Simulation summary

Formula, Symmetry, Case, Theory, Result
LiBeAsO₄, I-4, -, r²SCAN, conduction-band effective mass 0.60 m0
C₆H₁₀O₆, C2, -, HSE06+D3, minimum distance from H to its nearest neighbors 1.008 Å; longest H–neighbour distance in the first coordination sphere 1.099 Å
La3MnGa3Ge2, P-62m, -, r²SCAN + SOC, MCA constant 0.11 MJ/m³; MAE 0.14 meV per magnetic atom
Ca₃LaCr₂Ti₂O₁₂, P1, -, r²SCAN+U, energy above the ground-state hull 14 meV atom⁻¹; density 4.83 g/cm³
Ta2Al3, P4/m, -, GGA-PBEsol, electron-phonon resistivity at 300 K 26 μΩ cm
ZrIr₃(111)/Hf₃Al₃C₅(0001) interface, -, -, r²SCAN+rVV10, work per unit area to separate the interface into two free surfaces 4.17 J m-2; minimum atom–atom distance between film and substrate 2.48 Å; Φ(film) − Φ(substrate) 1.42 eV
Ca₄HgSn₂, R-3m, -, r²SCAN, ε2 at 0.5 eV excluding the intraband (Drude) term 0.02; ε2 at 0.75 eV excluding the intraband (Drude) term 1.9; ε2 at 1 eV excluding the intraband (Drude) term 13; ε2 at 1.25 eV excluding the intraband (Drude) term 30; ε2 at 1.5 eV excluding the intraband (Drude) term 24; ε2 at 2 eV excluding the intraband (Drude) term 25
YTeF, P63/mmc, +1.2% uniaxial strain along [11-20], SevenNet-0 (machine-learned potential), cell volume per atom 25 Å3/atom